Simulation summary

r2SCAN+rVV10 run on trigonal TiTeS in P3m1 finished: electron occupation of the 3p subshell per sulfur atom = 4.6, S 3p-band center vs. E_F (occupied states) = -3.98 eV
r2SCAN+rVV10 run on tetragonal Li2AgAsSe4 in I-4 finished: electron occupation of the 4d subshell per silver atom = 9.8, centre of gravity of the occupied Ag 4d states with respect to the top of the valence band = -3.00 eV, electron occupation of the 4s subshell per arsenic atom = 1.5, centre of gravity of the occupied As 4s states with respect to the top of the valence band = -12.37 eV, electron occupation of the 4p subshell per arsenic atom = 2.8, electron occupation of the 4p subshell per selenium atom = 4.7
r2SCAN+rVV10 run on KTb(C2O4)(SO4)·H2O in P21/c finished: electron occupation of the 3p subshell per potassium atom = 6.0, centre of gravity of the occupied K 3p states with respect to the top of the valence band = -11.14 eV, electron occupation of the 5d subshell per terbium atom = 1.2, centre of gravity of the occupied Tb 5d states with respect to the top of the valence band = -4.19 eV, electron occupation of the 1s subshell per hydrogen atom = 0.4, centre of gravity of the occupied H 1s states with respect to the top of the valence band = -7.16 eV
DFT (r2SCAN) run on orthorhombic intermetallic EuIr2Ga8 in Pbam finished: electron occupation of the 4s subshell per gallium atom = 1.0, Ga 4s-band center vs. E_F (occupied states) = -6.94 eV, electron occupation of the 4p subshell per gallium atom = 2.0, Ga 4p-band center vs. E_F (occupied states) = -4.14 eV